Simulation summary

NbVC2 (R-3m) was studied in r2SCAN with spin–orbit coupling, where its magnetic anisotropy constant equals 0.0077 MJ/m³ and its magnetic anisotropy energy equals 0.0019 meV per magnetic atom.
a-ZrO₂ with a crystalline Mo₃WC₄ overlayer was studied in r2SCAN with HSE06 band edges (remark: a learned potential made the glass; doubtful), where its hole barrier equals 3.726 eV.
SrAg₂SiSeS₃ (#1) was studied in DFT (r2SCAN), where its strongest infrared line equals 501 cm-1, its strongest infrared line's intensity equals 568 km/mol, its total infrared intensity equals 2426 km/mol and its highest polar longitudinal frequency equals 536 cm-1.
intermetallic Sr₂Rh₃IrSn₄ (#115) was studied in DFT (r2SCAN), where its width of hyperbolic range equals 0.00 eV and its mean interband ε2 from 800 to 2500 nm equals 41.
SrAl₂GeO₆ (#15) was studied in r2SCAN shifted to the HSE06 gap, where its refractive index at long wavelengths equals 1.63, its electronic permittivity equals 2.66, its refractive index at 589 nm equals 1.65, its birefringence at long wavelengths equals 0.049, its birefringence at 589 nm equals 0.050 and its Abbe number equals 59.
Within DFT (r2SCAN), Nb2Te4O13 (Pc) is found to have a density of 5.27 g/cm³.
Within DFT (r2SCAN), intermetallic CaRhPd (#74) is found to have a mean Bader basin volume (Ca) of 13.1 Å³, a mean Bader basin volume (Rh) of 20.9 Å³ and a mean Bader basin volume (Pd) of 20.4 Å³.
Ag2Ru2O7 (C2/m) was studied in DFT (r2SCAN), where its Neel temperature equals 103 K, its mean field temperature equals 460 K, its Curie Weiss temperature equals -436 K, its magnon bandwidth equals 168 meV, its fastest magnon speed equals 67 km/s and its slowest magnon speed equals 15 km/s.
Within r2SCAN with HSE06 band edges, a Fe atom occupying a Si lattice site in BaSiN₂ (#64) is found to have a zero phonon line (electron capture at charge 0) of 2.59 eV, a relaxation energy (electron capture at charge 0) of 0.74 eV, a mean phonon energy (electron capture at charge 0) of 81 meV and an emission peak if radiative (electron capture at charge 0) of 1.85 eV.
TiPd2Pt (Amm2) was studied in DFT (r2SCAN), where its resistivity times mean free path along worst axis equals 41.6 ×10⁻¹⁶ Ω m².
Zn₂Ge₂TeSe (#6) was studied in DFT (LDA), where its density of states within about 0.4 eV of the Fermi level equals 0.363 states/eV per atom and its energy of mixing from ZnGeTe and ZnGeSe in the P3m1 structure equals 10.35 meV/atom.
B₄N₂PAs (#156) (applied [112̄0]–[0001] shear of +1.5%) was studied in DFT-PBEsol (remark: without LO-TO splitting), where its top optical phonon equals 987 cm⁻¹.
Within DFT (r2SCAN), Y3RhPtIn3Ge (P-6) is found to have a plasma frequency of 3.15 eV, a rms Fermi velocity of 4.36 ×10⁵ m/s, a resistivity times mean free path of 22.7 ×10⁻¹⁶ Ω m², a lowest plasma frequency of 2.43 eV, a highest plasma frequency of 4.23 eV and a resistivity times mean free path along best axis of 12.1 ×10⁻¹⁶ Ω m².
Within r2SCAN+rVV10, Rb6AuBr2Cl3 (C2/m) is found to have a hole mass (along b) of 1.2 m_e.
C14H20N6O8S2Zn (P-1) was studied in r2SCAN+rVV10, where its elastic constant (C44) equals 22.4 GPa, its elastic constant (C55) equals 4.5 GPa, its elastic constant (C66) equals 2.5 GPa, its elastic constant (C14) equals -3.5 GPa, its elastic constant (C15) equals 3.6 GPa and its elastic constant (C16) equals 0.1 GPa.
Within DFT (r2SCAN), a (111)-oriented surface of magnesium iridium silicide Mg₃Ir₃Si₈ (#216) (3 Ir termination above Si and, on the other side, Mg termination above 6 Si) is found to have a mean surface energy of 1.22 J/m² and a mean tensile surface stress averaged over directions of 0.3 N/m.
Within DFT (r2SCAN), intermetallic Sc₃Zn₂In₄ (#12) is found to have a unscreened plasma energy of free electrons of 4.12 eV, a least unscreened plasma energy over polarisations of 3.84 eV, a lowest plasmon of 12.91 eV, a sunlight absorbed by an opaque piece of 45 %, a daylight through a 10 nm film of 24 % and a width of hyperbolic range of 0.00 eV.
Electrons in LiBa2GaS4 (P21/m) was studied in HSE06 with spin–orbit coupling, where its Seebeck coefficient at 300 K (doping 1e+18 per cm³) equals -403 μV/K, its Seebeck coefficient at 300 K (doping 1e+19 per cm³) equals -212 μV/K and its Seebeck coefficient at 300 K (doping 1e+20 per cm³) equals -68 μV/K.
CdZn3Se4 (P-4m2) (-1.5% biaxial strain in the (110) plane) was studied in DFT (r2SCAN), where its lowest optical phonon at the zone centre (negative if imaginary) equals 43.70 cm⁻¹.
CaMnTi(PO4)3 (Cc) was studied in r2SCAN+U, where its nearest neighbours (P–O) equals 1.50 Å, its nearest neighbours (Mn–O) equals 1.86 Å, its nearest neighbours (Ti–O) equals 1.88 Å and its nearest neighbours (Ca–O) equals 2.31 Å.
the nickel rhenium oxide NiRe₂O₈ (#164) ((0001) in-plane biaxial strain of +2%) was studied in evGW@r2SCAN, where its theoretical band gap equals 6.25 eV.
Within r2SCAN+U, the strontium titanium oxide SrTi₄O₈ (#12) is found to have a largest spin moment within a sphere of 0.67 μB.
ZnSnAsP (R3m) was studied in DFT (r2SCAN), where its field gradient Vzz (As) equals -7.67 ×10²¹ V/m², its field gradient's asymmetry (As) equals 0.00, its quadrupole coupling size (As) equals 57.7 MHz, its highest NQR line (As) equals 28.9 MHz, its field gradient Vzz (P) equals 8.30 ×10²¹ V/m² and its field gradient's asymmetry (P) equals 0.00.
An Al self-interstitial in aluminum fluoride AlF₃ (#63) was studied in r2SCAN with HSE06 band edges, where its zero phonon line (electron capture at charge +3) equals 5.54 eV, its relaxation energy (electron capture at charge +3) equals 3.14 eV, its emission peak if radiative (electron capture at charge +3) equals 2.40 eV and its emission width at 300 K (electron capture at charge +3) equals 1.00 eV.
ZnSnTeO₆ (#150) (temp. 300 K) was studied in DFT (r2SCAN), where its frequency below which heat is carried in 100 nm grains (50%) equals 68 cm-1 and its frequency below which heat is carried in 100 nm grains (90%) equals 196 cm-1.
the iron scandium titanium oxide FeSc₂TiO₆ (#1) was studied in r2SCAN+U shifted to the HSE06 gap, where its refractive index at 589 nm (at 26° from c) equals 2.24, its refractive index at 589 nm (at 27° from b) equals 2.30 and its refractive index at 589 nm (at 44° from a) equals 2.31.
Within DFT (r2SCAN), SrAuSn3 (Cmmm) is found to have a field gradient Vzz (Sr) of -1.23 ×10²¹ V/m², a field gradient's asymmetry (Sr) of 0.20, a quadrupole coupling size (Sr) of 9.09 MHz and a highest NQR line (Sr) of 1.51 MHz.
the strontium gold zinc silicide SrAu₂ZnSi (#119) was studied in DFT (r2SCAN) (remark: metallic, and in good metals electrons carry most of the heat), where its bulk over shear modulus equals 3.81, its longitudinal sound speed equals 3.47 km/s, its transverse sound speed equals 1.53 km/s, its mean sound speed equals 1.73 km/s, its Debye temperature equals 187 K and its minimum lattice thermal conductivity equals 0.48 W/(m K).
the rubidium molybdenum bromide Rb₃Mo₂Br₉ (#194) was studied in r2SCAN with spin–orbit coupling, where its magnetic anisotropy constant equals -0.036 MJ/m³ and its magnetic anisotropy energy equals -0.050 meV per magnetic atom.
TiVCP (#186) was studied in DFT (r2SCAN), where its quadrupole coupling size (V) equals 2.10 MHz, its highest NQR line (V) equals 0.450 MHz, its field gradient Vzz (C) equals 0.28 ×10²¹ V/m², its field gradient's asymmetry (C) equals 0.00, its field gradient Vzz (P) equals -3.54 ×10²¹ V/m² and its field gradient's asymmetry (P) equals 0.00.
amorphous Hf₀.₇Y₀.₃O₁.₈₅ was studied in r2SCAN+rVV10 (remark: a learned potential made the glass), where its electronic dielectric constant equals 4.25 and its static dielectric constant equals 20.1.
Within DFT-PBEsol, intermetallic MoCu₄Ni₃ (#25) is found to have a density of states within about 0.4 eV of the Fermi level of 0.930 states/eV per atom, a shear modulus (Hill average) of 66.51 GPa, a Young's modulus (Hill average) of 179.5 GPa, a highest zone-centre vibration of the computed cell of 312.4 cm⁻¹, a Poisson's ratio (Hill average) of 0.349 and a longitudinal speed of sound in a polycrystal of 5.513 km/s.